GFN1-xTB (tight binding) gives CuAu-ordered GaAlAs2 (P-4m2) (-2.4% uniaxial strain along [001]) an average volume per atom of 22.7 Å³ per atom. PET-MAD-S 1.6+D3(BJ) (machine-learned potential) gives B2NP (P-4m2) a bulk modulus K of 239 GPa.